When monoclinic InTl₄Br₃I₂ (C2/m, No. 12) is calculated with r2SCAN, the unit-cell volume is 796.1 Å³, the number of formula units Z is 2 and the volume per atom is 39.80 Å³.
When cubic silver iodide (F4̄3m, No. 216) is calculated with r2SCAN, the unit-cell volume is 283.6 Å³ and the number of formula units Z is 4.
We ran PBE on rhombohedral Co₂Fe₁₅Nd₂ (R3̄m, No. 166) and found that its unit-cell volume (hexagonal axes, 57 atoms) is 789.4 Å³.
When orthorhombic PuAg₂S₃ (Immm, No. 71) is calculated with r2SCAN, the unit-cell volume is 249.1 Å³, the number of atoms in the cell is 12 and the volume per atom is 20.76 Å³.
When orthorhombic Ga₅As₄P (Imm2, No. 44) is calculated with PBEsol, the unit-cell volume (20 atoms) is 442.3 Å³.
We ran r2SCAN on tetragonal GaCaSr₂N₃ (P4/mmm, No. 123) and found that its unit-cell volume is 128.9 Å³, its number of formula units Z is 1 and its volume per atom is 18.41 Å³.
When rhombohedral Ta₂AgNaO₆ (R3, No. 146) is calculated with MACE-MPA-0 (machine-learned potential), the unit-cell volume (hexagonal axes, 30 atoms) is 371.5 Å³ and the volume per atom is 12.38 Å³.
We ran SevenNet-0 (machine-learned potential) on tetragonal LiEuTeF (P4/nmm, No. 129) and found that its unit-cell volume (Z = 2) is 172.1 Å³.
When trigonal MoNbSSe₃ (P3m1, No. 156) is calculated with GFN1-xTB (tight binding), the unit-cell volume (6 atoms) is 109.5 Å³.
We ran r2SCAN on Au8Sn2SiGeSb4 (C2/m) and found that its unit-cell volume is 701.3 Å³ and its number of formula units Z is 2.
We ran r2SCAN+rVV10 on rhombohedral Sn₄HgS₈ (R3̄m, No. 166) and found that its unit-cell volume (hexagonal axes) is 930.5 Å³ and its number of atoms in the cell is 39.
We ran r2SCAN+rVV10 on monoclinic AlGaSr₃As₄ (C2, No. 5) and found that its unit-cell volume is 959.8 Å³, its number of atoms in the cell is 36 and its volume per atom is 26.66 Å³.
When trigonal Ti₆Hf₃AgS₁₈ (P3̄m1, No. 164) is calculated with r2SCAN, the unit-cell volume is 599.2 Å³ and the number of formula units Z is 1.
We ran HSE06 on AlAsS4 (I-4) and found that its unit-cell volume (12 atoms) is 296.0 Å³.
We ran HSE06 on monoclinic Sn₅MgSe₆ (C2/m, No. 12) and found that its unit-cell volume (Z = 2) is 634.1 Å³.
We ran rVV10 on monoclinic Te₄Sb₃AsCl₄ (Cm, No. 8) and found that its unit-cell volume is 756.7 Å³ and its number of atoms in the cell is 24.
When monoclinic ReZnS₄ (P2/m, No. 10) is calculated with SevenNet-l3i5 (machine-learned potential), the unit-cell volume is 102.2 Å³ and the number of formula units Z is 1.
We ran LDA on orthorhombic GaZnScGe (Pmmm, No. 47) and found that its unit-cell volume is 63.36 Å³ and its number of atoms in the cell is 4.
When monoclinic HgTl₂I₄ (P2₁, No. 4) is calculated with r2SCAN, the unit-cell volume (Z = 2) is 594.6 Å³.
We ran r2SCAN on orthorhombic GeSi₂O₆ (C222, No. 21) and found that its unit-cell volume (18 atoms) is 260.7 Å³.
We ran r2SCAN on rhombohedral Al₃RuHf₂ (R3̄m, No. 166) and found that its unit-cell volume (hexagonal axes, Z = 3) is 299.9 Å³.
When Ca2VN3 (C2/c) is calculated with MACE-MPA-0 (machine-learned potential), the unit-cell volume (Z = 8) is 680.9 Å³.
We ran r2SCAN+SOC on NbPt3 (Pmmn) and found that its unit-cell volume is 124.9 Å³ and its number of atoms in the cell is 8.
When tetragonal Ir₂ThSi₂ (I4/mmm, No. 139) is calculated with r2SCAN, the unit-cell volume (10 atoms) is 171.4 Å³ and the volume per atom is 17.14 Å³.